Calculated properties

1. Rb₃Cu₃P₂ (space group R-3m): DFT-r2SCAN ΔE_f -0.38 eV atom⁻¹
2. pyrite-type SiP2 (space group Pa-3): DFT-PBEsol λ⟨ω²⟩ 241 meV², electron-phonon-coupling-weighted log-average phonon energy 30.9 meV
3. NaSn₃Ge₂ (space group P-42₁m): DFT-r2SCAN mass density 5.59 g/cc, energy relative to competing phases 46 meV/atom, atomisation energy per atom 3.15 eV atom⁻¹, density of states at the Fermi energy 0.21 per eV per atom
4. ordered Ga₀.₅Al₀.₅P (space group P3m1), +3% uniaxial strain parallel to [0001]: DFT (LDA) static ε_r 11.7
5. LaMgSn (space group Pnma), (210) face: DFT-r2SCAN surface energy γ 0.81 J/m2
6. Zr₂Mo₂CN (space group I-4m2): DFT-r2SCAN ρ_0λ along c 32.35 10⁻¹⁶ Ω m², ν_VRH 0.318, aggregate compressional wave velocity V_P 5.965 km s⁻¹, aggregate shear-wave velocity V_S 3.082 km s⁻¹, Θ_D (elastic) 422.1 K
7. Na₂AgAs (space group Cmcm): r2SCAN+rVV10 lowest optical phonon frequency ω_opt(Γ) 64 cm⁻¹, highest Γ-point phonon frequency including LO–TO splitting 259 cm⁻¹
8. tantalum(IV) sulfide (space group R-3m), freestanding sheet, 2L: LDA (VWN) (remark: doubtful: it includes the strain energy of another functional's geometry) cleavage energy 0.25 J/m2
9. full-Heusler HfPd₂Ga: PET-OMAD-S (machine-learned potential) lowest q = 0 optical phonon frequency ν_opt (minus sign if imaginary) 87.12 cm⁻¹
10. V9Ir3Si4 (space group P-4m2): DFT-r2SCAN mass density 9.23 g/cc, atomisation energy per atom 5.74 eV atom⁻¹, density of states at the Fermi energy 0.646 per eV per atom
11. β-cobalt oxide hydroxide, (01-12) face, spin-restricted: r2SCAN+rVV10 surface energy γ 1.52 J/m2
12. MgPH₂Br (space group P222₁): DFT-r2SCAN magnetic moment per atom 0.00 μ_B/atom